DFT results

Cs2CdZnF6 (Fm-3m) was studied in r²SCAN, where its average volume of cesium atoms by Bader partitioning equals 29.2 Å3, its average volume of cadmium atoms by Bader partitioning equals 14.1 Å3, its average volume of zinc atoms by Bader partitioning equals 8.8 Å3 and its average volume of fluorine atoms by Bader partitioning equals 13.6 Å3. orthorhombic TiV₆W₅ (Immm, #71) was studied in r²SCAN, where its average volume of titanium atoms by Bader partitioning equals 10.4 Å3, its average volume of vanadium atoms by Bader partitioning equals 10.8 Å3 and its average volume of tungsten atoms by Bader partitioning equals 19.8 Å3. Within r²SCAN, tetragonal La₂RhPt₄Sn₃ (P4̄m2, #115) is found to have an average volume of lanthanum atoms by Bader partitioning of 21.5 Å3, an average volume of rhodium atoms by Bader partitioning of 19.8 Å3, an average volume of platinum atoms by Bader partitioning of 23.4 Å3 and an average volume of tin atoms by Bader partitioning of 19.6 Å3. Within r²SCAN+rVV10, AgSnTe2 (R-3m) is found to have an average volume of silver atoms by Bader partitioning of 20.3 Å3, an average volume of tin atoms by Bader partitioning of 23.1 Å3 and an average volume of tellurium atoms by Bader partitioning of 32.7 Å3. Within r²SCAN+U, tetragonal RhNpO₄ (I4₁md, #109) is found to have an average volume of rhodium atoms by Bader partitioning of 12.2 Å3, an average volume of neptunium atoms by Bader partitioning of 14.9 Å3 and an average volume of oxygen atoms by Bader partitioning of 12.4 Å3. Within r²SCAN, tetragonal Ca₂Zn (I4/mmm, #139) is found to have an average volume of calcium atoms by Bader partitioning of 19.9 Å3 and an average volume of zinc atoms by Bader partitioning of 51.0 Å3. BaNiSi3 (Cmcm) was studied in r²SCAN, where its average volume of barium atoms by Bader partitioning equals 22.7 Å3, its average volume of nickel atoms by Bader partitioning equals 15.7 Å3 and its average volume of silicon atoms by Bader partitioning equals 18.2 Å3. monoclinic Ge₅SbTe₇ (Cm, #8) was studied in r²SCAN+rVV10, where its average volume of germanium atoms by Bader partitioning equals 20.0 Å3, its average volume of antimony atoms by Bader partitioning equals 27.6 Å3 and its average volume of tellurium atoms by Bader partitioning equals 33.9 Å3. Within r²SCAN, Li2Mo4O13 (P-1) is found to have an average volume of lithium atoms by Bader partitioning of 3.1 Å3, an average volume of molybdenum atoms by Bader partitioning of 9.5 Å3 and an average volume of oxygen atoms by Bader partitioning of 15.4 Å3. Within r²SCAN, orthorhombic ScHf₂Al₃ (Imma, #74) is found to have an average volume of scandium atoms by Bader partitioning of 12.4 Å3, an average volume of hafnium atoms by Bader partitioning of 18.4 Å3 and an average volume of aluminum atoms by Bader partitioning of 21.2 Å3. Within r²SCAN+U+rVV10, monoclinic Mn(NH₃)₂I₂ (C2/m, #12) is found to have an average volume of manganese atoms by Bader partitioning of 12.7 Å3, an average volume of nitrogen atoms by Bader partitioning of 16.3 Å3, an average volume of hydrogen atoms by Bader partitioning of 4.1 Å3 and an average volume of iodine atoms by Bader partitioning of 48.1 Å3. Within r²SCAN+U, monoclinic RaVF₆ (C2/m, #12) is found to have an average volume of radium atoms by Bader partitioning of 26.4 Å3, an average volume of vanadium atoms by Bader partitioning of 6.4 Å3 and an average volume of fluorine atoms by Bader partitioning of 14.4 Å3.